Calculated properties

| formula | space group | theory | result |
|---|---|---|---|
| Cl$_{2}$CrO$_{2}$V | Pmm2, No. 25 | r2SCAN+U+rVV10 | energy above the hull (EAH) 20 meV per atom; density 3.54 g/cm³ |
| C$_{12}$H$_{18}$ | P$\bar{1}$, No. 2 | r2SCAN+rVV10 | energy above the hull (EAH) 66 meV per atom; energy of cohesion 4.61 eV per atom; density 1.19 g/cm³ |
| Sr3ScRhO6 | R-3c | DFT-r2SCAN | energy above the hull (EAH) 0.0 meV per atom; energy of cohesion 5.75 eV per atom; density 5.64 g/cm³ |
| Rb2PbSbH | P21/m | r2SCAN+rVV10 | energy above the hull (EAH) 68 meV per atom; energy of cohesion 2.28 eV per atom; density 4.30 g/cm³; E$_{form}$ (SOC) -0.297 eV per atom |
| Ag$_{3}$BiTe$_{3}$ | R$\bar{3}$, No. 148 | r2SCAN+rVV10 | energy above the hull (EAH) 35 meV per atom; energy of cohesion 2.91 eV per atom; density 7.80 g/cm³; E$_{form}$ (SOC) -0.082 eV per atom |
| C$_{15}$H$_{12}$BrN$_{3}$O | P$\bar{1}$, No. 2 | r2SCAN+rVV10 | energy above the hull (EAH) 286 meV per atom; energy of cohesion 5.09 eV per atom; density 1.76 g/cm³ |
| LiScHfS4 | Imma | DFT-r2SCAN | energy above the hull (EAH) 0.0 meV per atom; energy of cohesion 5.34 eV per atom; density 4.02 g/cm³; E$_{form}$ (SOC) -1.937 eV per atom |
| AcFeO$_{3}$ | Pm$\bar{3}$m, No. 221 | r2SCAN+U | energy above the hull (EAH) 9 meV per atom; density 8.71 g/cm³; E$_{form}$ (SOC) -2.834 eV per atom |
| C13H11Cl3O2S4Zn | P-1 | r2SCAN+rVV10 | energy above the hull (EAH) 246 meV per atom; energy of cohesion 4.58 eV per atom; density 1.85 g/cm³ |
| BrI$_{5}$K$_{6}$ | C2/m, No. 12 | r2SCAN+rVV10 | energy above the hull (EAH) 4 meV per atom; energy of cohesion 2.93 eV per atom; density 3.16 g/cm³; E$_{form}$ (SOC) -1.724 eV per atom |
| KNa$_{2}$O$_{3}$PS | Cm, No. 8 | DFT-r2SCAN | energy above the hull (EAH) 14 meV per atom; energy of cohesion 4.31 eV per atom; density 2.48 g/cm³ |
| C$_{2}$LuO$_{6}$Rb | C2/c, No. 15 | DFT-r2SCAN | energy above the hull (EAH) 0.0 meV per atom; energy of cohesion 6.02 eV per atom; density 4.83 g/cm³ |
| C12H6HgI2N2O2 | Cc | r2SCAN+rVV10 | energy above the hull (EAH) 266 meV per atom; energy of cohesion 5.12 eV per atom; density 3.23 g/cm³; E$_{form}$ (SOC) -0.101 eV per atom |
| AgCl$_{4}$Ga | I$\bar{4}$, No. 82 | r2SCAN+rVV10 | energy above the hull (EAH) 17 meV per atom; energy of cohesion 3.07 eV per atom; density 3.31 g/cm³ |
| Br$_{8}$Fe$_{2}$Li | P$\bar{1}$, No. 2 | r2SCAN+U+rVV10 | energy above the hull (EAH) 94 meV per atom; density 3.79 g/cm³ |
| ordered AgTa$_{0.5}$Nb$_{0.5}$O$_{3}$ | P4/mmm, No. 123 | DFT-r2SCAN | energy above the hull (EAH) 31 meV per atom; energy of cohesion 5.85 eV per atom; density 7.83 g/cm³; E$_{form}$ (SOC) -2.129 eV per atom |